Pt₂Pd₄Mn (space group P1) by r2SCAN → n(Mn 3d) per atom summed over filled states 5.4, occupied Mn 3d band center relative to the Fermi level -2.86 eV, n(Pd 4d) per atom summed over filled states 9.3, occupied Pd 4d band center relative to the Fermi level -2.62 eV, n(Pt 5d) per atom summed over filled states 9.0, occupied Pt 5d band center relative to the Fermi level -3.09 eV
Au₂LuCsSb₂ (space group P6₃/mmc), (0001) slab, another cut of the same face by r2SCAN → γ_surf 0.54 J m⁻²